First-principles data

## Rb₂LiAs in Cmcm, orthorhombic
r2SCAN+rVV10 results
unit cell volume: 529.6 Å³
number of atoms in the cell: 16

## Mg₃Ag₁₂Zn in P4/mmm, tetragonal
r²SCAN results
conventional cell volume: 275.7 Å³
number of formula units Z: 1
volume per atom: 17.23 Å³

## MgBe₂PN in C2/m, monoclinic
PET-OMAD-S (machine-learned potential) results
conventional cell volume (20 atoms): 215.0 Å³

## Au₂Zn₂In in P4/mbm, tetragonal
r²SCAN results
cell volume: 179.3 Å³
number of atoms in the cell: 10